Computed values

At the DFT-r2SCAN level, BaAg₄Al₉ [I4/mcm] shows an energy above hull of 5 meV/atom, a cohesive energy of 3.41 eV/atom, a states at Fermi level of 0.39 per eV per atom, an unenhanced Sommerfeld coefficient of 13.0 mJ/(mol K²) and a density of 5.13 g/cm³.

At the DFT-r2SCAN level, La₂Ir₃GaAl₄ [P4̄m2] shows an energy above hull of 105 meV/atom, a cohesive energy of 5.47 eV/atom, a states at Fermi level of 0.68 per eV per atom, an unenhanced Sommerfeld coefficient of 16.0 mJ/(mol K²), a density of 8.94 g/cm³ and a formation energy with spin-orbit coupling of -0.815 eV/atom.

According to DFT-r2SCAN, Gd₅Ge₃O [P6₃/mcm] has an energy above hull of 0.0 meV/atom, a cohesive energy of 5.27 eV/atom, a states at Fermi level of 0.28 per eV per atom, an unenhanced Sommerfeld coefficient of 5.94 mJ/(mol K²) and a density of 8.45 g/cm³.

At the r²SCAN+rVV10 level, GaTi₂Te₄ [C2/m] shows an energy above hull of 104 meV/atom, a cohesive energy of 3.91 eV/atom, a states at Fermi level of 0.52 per eV per atom, an unenhanced Sommerfeld coefficient of 8.54 mJ/(mol K²), a density of 5.95 g/cm³ and a formation energy with spin-orbit coupling of -0.635 eV/atom.

At the r²SCAN+rVV10 level, Sr₃Pt₂Sb₄ [C2/m] shows an energy above hull of 97 meV/atom, a cohesive energy of 4.16 eV/atom, a states at Fermi level of 0.36 per eV per atom, an unenhanced Sommerfeld coefficient of 7.65 mJ/(mol K²), a density of 7.69 g/cm³ and a formation energy with spin-orbit coupling of -0.897 eV/atom.

At the DFT-r2SCAN level, Ca₂Pd [P6̄2m] shows an energy above hull of 37 meV/atom, a cohesive energy of 3.26 eV/atom, a states at Fermi level of 0.52 per eV per atom, an unenhanced Sommerfeld coefficient of 3.66 mJ/(mol K²) and a density of 3.84 g/cm³.

At the DFT-r2SCAN level, BaCoPuS₃ [Cmcm] shows an energy above hull of 25 meV/atom, a cohesive energy of 4.93 eV/atom, a states at Fermi level of 0.25 per eV per atom, an unenhanced Sommerfeld coefficient of 3.54 mJ/(mol K²), a density of 6.22 g/cm³ and a formation energy with spin-orbit coupling of -1.777 eV/atom.

According to DFT-r2SCAN, Hf₄Co₃Ru [I4/mmm] has an energy above hull of 21 meV/atom, a cohesive energy of 6.24 eV/atom, a states at Fermi level of 0.43 per eV per atom, an unenhanced Sommerfeld coefficient of 8.16 mJ/(mol K²), a density of 12.71 g/cm³ and a formation energy with spin-orbit coupling of -0.515 eV/atom.